Simulation summary

tetragonal ScV₂(110) surface (space group I4/mmm), film thickness 9.0 Å | MS1 | work function: 3.90 eV
cubic ZrAuZn₂(110) surface (space group F-43m), film thickness 11.4 Å | DFT (PBEsol) | work function: 4.37 eV
monoclinic HfVS₂Se₂ (space group Cm), 2D sheet, 2-layer | rVV10 (remark: doubtful) | work function: 5.81 eV
orthorhombic Y₂Ru₂In(101) surface (space group Immm), top layer a half layer of In, then Y | DFT (r2SCAN) | work function: 3.39 eV
FePt4Ni4 (space group I4/mmm), (100) surface, 7.8 Å film | mBEEF | work function: 4.83 eV
MoRu2Al, (110) film, about 8 Å thick, with Co for the outermost Ru | DFT (PBEsol) | work function: 4.77 eV
Hf8Al (space group I4/mmm), (001) surface, 8.5 Å film | DFT (PBEsol) | work function: 4.01 eV
tetragonal LaRuGe(001) surface (space group P4/nmm), top layer La, then Ge | DFT (r2SCAN) | work function: 2.22 eV